DFT results

r²SCAN gives Ti5FeRh4 [P4/mmm] a site moments (Fe) of 1.71 μB. r²SCAN gives Y2PdSn3 [Cm] a field gradient Vzz (Pd) of 3.32 ×10²¹ V/m², a field gradient's asymmetry (Pd) of 0.01, a quadrupole coupling size (Pd) of 53.0 MHz and a highest NQR line (Pd) of 15.9 MHz. r2SCAN+rVV10 gives P4/mmm NbRu(101) on P63mc AlN(11-20) a shortest distance across of 2.02 Å and an interface dipole of 0.548 eV. r²SCAN gives PtCuAsO6 [P-31c] a nearest neighbours (As–O) of 1.84 Å, a nearest neighbours (Pt–O) of 1.98 Å and a nearest neighbours (Cu–O) of 2.07 Å. r²SCAN predicts that PtFe3 [Pmmm] has a resistivity times mean free path along worst axis of 11.4 ×10⁻¹⁶ Ω m² and a spin polarisation of current of 64 %. r2SCAN+rVV10 gives ReCs2Cl5F [I4mm] a mean electron effective mass of 29.00 m_e. r²SCAN predicts that In3La9N2 [P-3m1] has a magnetisation of 0.046 T and a spin polarisation at Fermi level of 8 %. r2SCAN+rVV10 predicts that Hg2AsF6 [C2/m] has a sunlight absorbed by an opaque piece of 64 %, a width of hyperbolic range of 3.07 eV and a mean interband ε2 from 800 to 2500 nm of 0.00. r2SCAN+U+rVV10 gives MgV8O20 [Pm] an elastic constant (C46) of -0.9 GPa. r2SCAN+rVV10 with HSE06 band edges predicts that a fluorine-on-chlorine substitution (FCl) in Hg2PBrCl [C2/m] (in equilibrium with the phases into which the crystal would decompose) has a formation energy with Fermi level in mid gap of 1.05 eV. r²SCAN gives AlInMg [C2/m] a nearest neighbours (Al–Al) of 2.80 Å, a nearest neighbours (In–In) of 2.93 Å and a nearest neighbours (Mg–Al) of 2.99 Å. r²SCAN predicts that CrCuSr2O3S [P4/nmm] has a net magnetic moment of 0.00 μB/atom. r²SCAN gives Mn2Ge [P63/mmc] (at 600 K) (remark: metallic, and in good metals electrons carry most of the heat; the lattice part leaves out scattering by electrons, so may be too high) a lattice thermal conductivity of 2.3 W/(m K), an isotopically pure lattice thermal conductivity of 2.3 W/(m K), a lattice thermal conductivity in 100 nm grains of 2.1 W/(m K), a lattice thermal diffusivity of 0.81 mm²/s, an isochoric heat capacity of 2.83 MJ/(m³ K) and a heat capacity weighted anharmonic linewidth percent of frequency of 4.4. r²SCAN gives Al2Zn3Y [P6/mmm] a volume of 17.3 Å³/atom. r²SCAN gives strontium orthoborate (Sr3(BO3)2) [Pnnm] a gap slope with pressure of 49.2 meV/GPa, a computed gap slope with log volume of -4.17 eV, a computed least direct gap slope with log volume of -4.17 eV and a hydrostatic bulk modulus of 84.7 GPa. r2SCAN+U predicts that BCAO (BaCo2(AsO4)2) [R-3] (at 600 K) has a median free path (heat carriers) of 5.9 nm, a median speed (heat carriers) of 2.4 km/s and a median lifetime (heat carriers) of 2.3 ps. DD-RSH-CAM gives O vacancy in V2O3(SeO4)2 [C2/c] (site 8f at 0.15 0.12 0.91) a transition level above valence band (+2/0) of 3.00 eV and a transition level below conduction band (+2/0) of 2.45 eV. r2SCAN+rVV10 with HSE06 band edges gives monoclinic ZrS3(001) covered by rhombohedral Bi2Se3(0001) a valence offset (film less substrate) of 0.830 eV and a conduction offset (film less substrate) of -0.915 eV. r²SCAN predicts that GdRbCs2F6 [P21/c] has a hole mass (along b) of 19 m_e, a hole mass (at 2° from a) of 20 m_e and a hole mass (at 2° from the normal to the ab plane) of 22 m_e. r²SCAN predicts that Zr6CO2N3 [C2/m] has a resistivity times mean free path along worst axis of 14.8 ×10⁻¹⁶ Ω m². r2SCAN+rVV10 predicts that ZrNa2I6 [R-3] has a nearest neighbours (Zr–I) of 2.88 Å and a nearest neighbours (Na–I) of 3.15 Å. r²SCAN predicts that Ga2Ni4La3 [C2/m] has a rms displacement along one axis at 0 K (La) of 0.041 Å, a rms displacement along one axis at 0 K (Ni) of 0.050 Å and a rms displacement along one axis at 0 K (Ga) of 0.045 Å. r2SCAN with HSE06 band edges gives interstitial Bi in AgBi4F13 [I-4] (remark: further charges may be stable) a transition level above valence band (+3/+2) of 3.05 eV, a transition level below conduction band (+3/+2) of 2.61 eV, a transition level above valence band (+2/+1) of 3.20 eV, a transition level below conduction band (+2/+1) of 2.46 eV, a transition level above valence band (+1/-3) of 3.84 eV and a transition level below conduction band (+1/-3) of 1.82 eV. MACE-MPA-0 (machine-learned potential) predicts that AlCdRh4Sc2 [P4/mmm] has a shear modulus (Hill average) of 65.98 GPa, a Young's modulus (Hill average) of 173.1 GPa, an elastic constant C11 of 253.4 GPa, an elastic constant C12 of 84.66 GPa, an elastic constant C13 of 127.6 GPa and an elastic constant C33 of 195.1 GPa. r2SCAN+D3(BJ) predicts that Ga4Te3Se [P3m1] (at 1.5 GPa) has a volume of 27.6 Å³/atom. r²SCAN predicts that rhombohedral BiAlO3 [R3c] (remark: signs depend on the cell's orientation) has an ions' part of the Pockels coefficient (r51) of 13.9 pm/V, an ions' part of the Pockels coefficient (r33) of 11.8 pm/V, an ions' part of the Pockels coefficient (r13) of 9.08 pm/V and an ions' part of the Pockels coefficient (r22) of 4.47 pm/V. r²SCAN gives Pt9YSb2 [P4/mmm] a shear modulus of 45.6 GPa, a Young's modulus of 127 GPa, a Poisson ratio of 0.39, a density of 17.2 g/cm³, a hydrostatic bulk modulus of 201 GPa and a universal anisotropy index of 0.25. r²SCAN gives AlBeNa4Si4O12Cl [I-4] (at 300 K) a frequency below which heat is carried in 100 nm grains (50%) of 71 cm-1 and a frequency below which heat is carried in 100 nm grains (90%) of 401 cm-1. r²SCAN gives Ta4C3 [R3m] a volume of 12.3 Å³/atom. r²SCAN gives Ir4Zr2MgY [R-3m] an interband ε2 (3 eV) of 13 and an interband ε2 (5 eV) of 15. r2SCAN+U+rVV10 gives erythrite (Co3(AsO4)2·8H2O) a mean Bader charge (Co) of 1.46 e, a mean Bader charge (H) of 0.64 e, a mean Bader charge (As) of 2.79 e and a mean Bader charge (O) of -1.26 e. r2SCAN+rVV10 with HSE06 band edges predicts that a substitutional Tm impurity at the Ga site in orthorhombic ordered Ga0.2Al0.8Sb [Imm2] (at the chemical potential limit most favorable to the defect) has a formation energy with Fermi level at valence band top (charge 0) of 1.95 eV, a formation energy with Fermi level at valence band top (charge -1) of 3.84 eV, a formation energy with Fermi level at valence band top (charge -2) of 5.56 eV and a formation energy with Fermi level at valence band top (charge -3) of 7.38 eV.